Simulation summary

## hafnium diantimonide (HfSb2) [P4/nmm]
DFT (r2SCAN) results
volume of the conventional unit cell (Z = 2): 145.4 Å³

## SnGe2O6 [C222]
DFT (PBE) results
cell volume: 338.0 Å³
number of formula units Z: 2
volume per atom: 18.78 Å³